DFT results

monoclinic MnW(PO<sub>4</sub>)<sub>2</sub> [P2<sub>1</sub>/m] / r2SCAN+U / unit cell volume 293.5 Å³ / number of atoms in the cell 24
D022 NbPd<sub>3</sub> / r2SCAN meta-GGA / cell volume 122.4 Å³ / number of atoms in the cell 8